Simulation summary

ZnAl2Se2S2 (P2); r2SCAN+D3(BJ) (remark: doubtful: it includes the strain energy of another functional's geometry); E_f -1.1 eV per atom
lead-tin yellow type I (P42/mbc); HSE06; calculated direct band gap 3.31 eV
BaY(PO4)2 (C2/m); r²SCAN; net magnetization 0.1 Bohr magnetons per atom
BiAuOS (C2/m); HSE06+SOC; undoped Seebeck coefficient along the best-conducting direction at room temperature 229 μV K⁻¹; undoped Seebeck coefficient along the best-conducting direction at 600 K 200 μV K⁻¹; undoped Seebeck coefficient along the best-conducting direction at 900 K 182 μV K⁻¹; thermopower S at room temperature (undoped, direction of second-highest electrical conductivity) -203 μV K⁻¹; thermopower S at 600 K (undoped, direction of second-highest electrical conductivity) -169 μV K⁻¹; thermopower S at 900 K (undoped, direction of second-highest electrical conductivity) -156 μV K⁻¹